First-principles data

Compound	measured	Theory	Average electronic dielectric constant	Mean static relative permittivity ε_s	Average polar phonon energy [meV]	⟨ħω_ph⟩ [meV]
α-As2Se3	As2Se3 (amorphous): static permittivity 9; As2Se3 (phase not stated): electronic permittivity 10.5 (along a, 300 K)	DFT (r2SCAN)	9.00	11.4	21	18